First-principles data

Crystal, Symmetry, Case, Functional, Remark, Result, measured
monoclinic Cu2 F8 Ge1, C2/m, -, r2SCAN+U+rVV10, -, net magnetic moment 0.0 μB/atom, -
trigonal Co2 Ge2 Ti1 Zn1, P-3m1, -, HSE, doubtful: it includes the strain energy of another functional's geometry, formation energy -0.1 eV/atom, -
YNiO3, Pnma, "double counting: following, bands: pbesol, kelvin: 600", PBEsol+DMFT at 600 K, -, "magnetic ions' share of the states at the poorer edge of the gap by DMFT, taken as 0 if there is no gap or a wide band sets it 9 %", -
monoclinic F4 Li1 Pd1, P2_1/c, -, r²SCAN, -, field gradient Vzz (Li) 0.027 ×10²¹ V/m²; field gradient's asymmetry (Li) 0.19; quadrupole coupling size (Li) 0.026 MHz; highest NQR line (Li) 0.013 MHz, -
monoclinic K2 Na3 O6 Os1, C2/m, -, r²SCAN, -, mean Bader charge (K) 0.82 e; mean Bader charge (Na) 0.88 e; mean Bader charge (Os) 2.73 e; mean Bader charge (O) -1.17 e, -
orthorhombic In6 Mg1 Sr1, Amm2, -, r²SCAN, -, volume 28 Å³/atom, -
rhombohedral As1 Na1 S2, R-3m, -, GGA-PBEsol, -, density 3.410 g/cm³; mean distance to the nearest neighbour 2.643 Å; lattice constant a 3.712 Å; lattice constant c 19.84 Å; mean distance from the S site to its 6 nearest neighbours 2.713 Å, "As1 Na1 S2 (monoclinic, P21/c): density 2.86 g/cm³ (directly measured density)"
hexagonal Pt3 Ti5, P6_3/mcm, -, "PBEsol, from the Fermi surface", -, mean plasma frequency 2.53 eV, -